Computed values

crystal; space group; case; functional; remark; result
Cu₅Sn; C2, monoclinic; -; r²SCAN; -; lowest optical phonon at the zone centre (negative if imaginary) 78.53 cm⁻¹
Sr₃LaTe₄; Cmmm, orthorhombic; -; r²SCAN+rVV10; -; volume 35.8 Å³/atom
MgYAu₂Cd₂; P3̄m1, trigonal; +1.5% biaxial strain in the (0001) plane, other dimensions held; r²SCAN; -; lowest optical phonon at the zone centre (negative if imaginary) 42.58 cm⁻¹
CaNpCl6; C2/m; -; r²SCAN+rVV10; -; "energy above hull 15 meV/atom; cohesive energy 4.28 eV/atom; density 3.50 g/cm³; formation energy with spin-orbit coupling -2.401 eV/atom"
Pd₂Cu; I4/mmm, tetragonal; -; r²SCAN; -; "quadrupole coupling size (Cu) 3.98 MHz; highest NQR line (Cu) 1.99 MHz"
Sc8Fe2Pt; C2/m; -; r²SCAN; -; "mean Bader basin volume (Sc) 14.6 Å³; mean Bader basin volume (Fe) 34.5 Å³; mean Bader basin volume (Pt) 41.3 Å³"
Ag₂GaAlS₄; I4̄, tetragonal; vacancy on the Ag sublattice, site 2c at 0 0.5 0.25; r²SCAN with HSE06 band edges; further charges may be stable; "unpaired electrons (charge 0) 1; unpaired electrons (charge -1) 0.00"
Ti₅Pt₂C₃; R3̄m, rhombohedral; -; r²SCAN; metallic, and in good metals electrons carry most of the heat; "bulk over shear modulus 2.49; longitudinal sound speed 6.14 km/s; transverse sound speed 3.14 km/s; mean sound speed 3.52 km/s; Debye temperature 451 K; minimum lattice thermal conductivity 1.3 W/(m K)"
Sr2Ag4ZnAl3; P-4m2; -; r²SCAN; -; "elastic constant (C11) 103 GPa; elastic constant (C12) 24.1 GPa; elastic constant (C13) 57.4 GPa; elastic constant (C33) 74.3 GPa; elastic constant (C44) 23.1 GPa; elastic constant (C66) 12.5 GPa"
Sc4SnBiN2; P-6m2; -; r²SCAN; -; states at the Fermi level 0.51 per eV per atom
Hf₂TaMn₃; P3̄m1, trigonal; -; r²SCAN; -; "largest atomic moment 0.91 μB; magnetisation 0.18 T; size of the spin polarisation at Fermi level 74 %; lead of parallel spins over the best other order 9 meV per magnetic atom"
CaIrO₃F; Pca2₁, orthorhombic; no spin; r²SCAN; -; "density 6.80 g/cm³; cohesive energy 5.17 eV/atom; states at Fermi level 0.281 per eV per atom"
LaMgPt₂Zn₂; P3̄m1, trigonal; -; r²SCAN; -; resistivity times mean free path along worst axis 26.6 ×10⁻¹⁶ Ω m²
α-TiAu; -; -; r²SCAN+rVV10; -; energy of formation -0.47 eV/atom
Y₃IrAl₃Ge₂; P6̄2m, hexagonal; -; r²SCAN; -; "mean Bader basin volume (Y) 15.6 Å³; mean Bader basin volume (Ir) 38.0 Å³; mean Bader basin volume (Al) 10.5 Å³; mean Bader basin volume (Ge) 30.5 Å³"
Sr₃AlO₄F; I4/mcm, tetragonal; -; r²SCAN; -; "mean Bader charge (Sr) 1.60 e; mean Bader charge (Al) 2.53 e; mean Bader charge (O) -1.62 e; mean Bader charge (F) -0.87 e"